Simulation summary

At the r2SCAN meta-GGA level, Sr2CmSbO6 (space group P21/c) shows a volume of 14.7 Å³ per atom.
At the r2SCAN meta-GGA level, Sc2PdGe (space group P21/m) shows a principal component of the electric field gradient at the palladium site of 12.3 ×10²¹ V/m², an EFG asymmetry parameter η at the Pd site of 0.14, an absolute value of the nuclear quadrupole coupling constant of palladium of 197 MHz, a highest Pd NQR frequency of 58.8 MHz, a principal component of the electric field gradient at the germanium site of 4.42 ×10²¹ V/m² and an EFG asymmetry parameter η at the Ge site of 0.33.
According to r2SCAN meta-GGA, the point defect Zn_Y× in YPt₂Zn (space group No. 123) (32-atom cell) has a DOS near EF (about ±0.4 eV) of 0.255 states/eV per atom.
According to r2SCAN meta-GGA, Ca₂CuZn₂As₃ (space group No. 194) has a Ca root mean square displacement (1D RMSD) at 298 K of 0.096 Å, a Cu root mean square displacement (1D RMSD) at 298 K of 0.098 Å, a Zn root mean square displacement (1D RMSD) at 298 K of 0.105 Å and an As root mean square displacement (1D RMSD) at 298 K of 0.087 Å.
According to SevenNet-0 (machine-learned potential), CoNi₂ (space group No. 139) has a C44 of 105.2 GPa, a Hill-averaged Poisson ratio of 0.338, a longitudinal wave speed cL in a polycrystal of 5.756 km s⁻¹, a vt (polycrystal) of 2.850 km s⁻¹ and a θD from elastic constants of 429.6 K.
According to r²SCAN+U, CoMoF₆ (space group No. 148) has an electron effective mass m* of 7.90 m_e.
At the r²SCAN+rVV10 shifted to the HSE06 gap level, BiSBr (bismuth sulfide bromide) (space group No. 62) shows an a-axis refractive index at 589 nm of 2.93, a refractive index n along [010] at λ = 589 nm of 3.04 and an index of refraction along c at a wavelength of 589 nm of 2.94.
According to HSE06 hybrid DFT, ZrSn₂O₆ (space group No. 162) has a calculated minimum direct band gap of 5.00 eV and a calculated fundamental gap including spin–orbit effects of 5.00 eV.
According to PET-MAD-S 1.6 (machine-learned potential), Ba2Bi2O7 (space group C2/m) (-2.4% biaxial strain in the (010) plane) has an E_strain of 3.604 meV atom⁻¹ and a ⟨σ∥⟩ (tension positive) of -1.118 GPa.
At the r2SCAN meta-GGA level, K3AsF6 (space group P21/c) shows an electron effective mass m* of 2.00 m_e.
At the DFT (PBEsol) level, RhMnNi₂Se₈ (space group No. 12) (remark: not the ground state) shows a magnetic moment of 0.23 Bohr magnetons per atom.
According to r2SCAN meta-GGA, Nb₃Co₂PdSi₃ (space group No. 156) has a formation enthalpy of -0.26 eV per atom.
According to r²SCAN with HSE06 band edges, the point defect Ni_Sb in LaSb₃O₉ (space group No. 63) (site 8f at 0 0.38 0.59) (remark: further charges may be stable) has a PL FWHM (300 K, electron capture, initial charge 0) of 0.60 eV.
According to r2SCAN meta-GGA, orthorhombic perovskite calcium tantalum oxynitride has a volume of 12.2 Å³ per atom.
According to DFT-LDA, B2 TiRu (space group No. 221) (+4.5% shear strain between [001] and [110]) has a DOS near EF (about ±0.2 eV) of 0.258 states/eV per atom, an average electron speed at the Fermi level of 7.460 10⁵ m/s, an E_strain of 8.155 meV atom⁻¹ and a shear stress of 4.139 GPa.
According to HSE06 hybrid DFT, a randomly substituted solid solution of Ga₀.₀₃₃B₀.₉₆₇P (space group No. 186) has a calculated energy band gap of 1.71 eV.
According to r²SCAN with HSE06 band edges, the point defect Al_Ti in tetragonal zinc orthotitanate (in the growth that favours it most) has a formation energy (charge +1, Fermi level at VBM) of 1.04 eV and a formation energy (charge -1, Fermi level at VBM) of 2.45 eV.
According to r²SCAN+rVV10, 4H-lead(II) iodide (space group No. 186) has a vibrational free energy at 50 K of 9 meV atom⁻¹, a vibrational free energy at 100 K of -4 meV atom⁻¹, a vibrational free energy at 200 K of -45 meV atom⁻¹, a vibrational free energy at 298 K of -99 meV atom⁻¹, a vibrational free energy at 600 K of -308 meV atom⁻¹ and a vibrational free energy at 1000 K of -645 meV atom⁻¹.
According to DFT (PBEsol), WPtRhCo (space group Ama2) (1 + 1 superlattice) has a DOS near EF (about ±0.4 eV) of 0.863 states/eV per atom, a spin polarization around the Fermi energy of -6.51 % and a largest single-site spin moment (m_max) of 0.473 Bohr magnetons.
At the DFT (PBE) level, BaNd₂Ti₃O₁₀ (space group No. 11) shows a formation enthalpy of -3.22 eV per atom.
According to r2SCAN meta-GGA, NaZnHSe (space group No. 166) has an average frequency weighted by the Na partial VDOS of 134 cm^-1, an average frequency weighted by the Zn partial VDOS of 139 cm^-1, an average frequency weighted by the H partial VDOS of 963 cm^-1 and an average frequency weighted by the Se partial VDOS of 138 cm^-1.
According to r2SCAN meta-GGA, Sn(SO₄)₂ (tin(IV) sulfate) (space group No. 14) has an elastic tensor component C46 of 5.2 GPa.
At the r²SCAN with HSE06's shift level, Hf₀.₅₇Ba₀.₄₃O₁.₅₇ glass (remark: a learned potential made the glass) shows a calculated Tauc-plot optical bandgap of 5.202 eV and a n at 633 nm of 1.933.
At the r2SCAN meta-GGA level, CaLaCuSi3 (space group Fmmm) shows an elastic tensor component C11 of 193 GPa, an elastic tensor component C12 of 35.4 GPa, an elastic tensor component C13 of 48.9 GPa, an elastic tensor component C22 of 127 GPa, an elastic tensor component C23 of 38.5 GPa and an elastic tensor component C33 of 203 GPa.
At the r²SCAN+rVV10 level, K₂ScNpSe₄ (space group No. 10) shows a distance to the convex hull of 21 meV atom⁻¹, a cohesive energy of the solid of 4.55 eV per atom and a crystallographic density Dx of 5.01 g/cm³.
At the r2SCAN meta-GGA level, YCu₂AlGe (space group No. 107) shows an interband imaginary permittivity ε″ at 3 eV of 12 and an interband imaginary permittivity ε″ at 5 eV of 9.4.
According to r²SCAN+rVV10 shifted to the HSE06 gap, Al₂SiTe₆ (space group No. 15) has a n (λ = 589 nm, E at 11° to c) of 2.93, a refractive index n along [010] at λ = 589 nm of 3.27 and a n(589 nm) at 40° from the a axis of 3.97.
At the PET-MAD-S 1.6+D3(BJ) (machine-learned potential) level, BSiPN4 (space group R3) (+4.5% biaxial strain in the (10-10) plane) shows a volume of 12.5 Å³ per atom.
According to r2SCAN meta-GGA, SrCa3(CO3)4 (space group R32) has an average volume of strontium atoms by Bader partitioning of 17.8 Å^3, an average volume of calcium atoms by Bader partitioning of 12.1 Å^3, an average volume of carbon atoms by Bader partitioning of 3.3 Å^3 and an average volume of oxygen atoms by Bader partitioning of 16.1 Å^3.
At the r2SCAN meta-GGA level, Pt₉InSn₂ (space group No. 123) shows a 5d-projected electron count per Pt site in the occupied bands of 9.0, a band center ε_5d − EF of occupied Pt states of -3.30 eV, a 5s-projected electron count per In site in the occupied bands of 1.2, a band center ε_5s − EF of occupied In states of -6.27 eV, a 5p-projected electron count per In site in the occupied bands of 2.0 and a band center ε_5p − EF of occupied In states of -4.80 eV.
According to DFT (PBEsol), Pu₂Pd₂In (space group No. 127) (remark: not the ground state) has a unit cell dimension a of 7.430 Å, a c-axis length of 3.910 Å, a crystallographic density Dx of 12.55 g/cm³, a mean NN distance of 2.821 Å and a minimum distance between any two atoms of 2.750 Å.
At the HSE06 hybrid DFT level, ZrAuCu₂ (space group No. 25) (remark: doubtful: it includes the strain energy of another functional's geometry) shows a formation enthalpy of -0.17 eV per atom.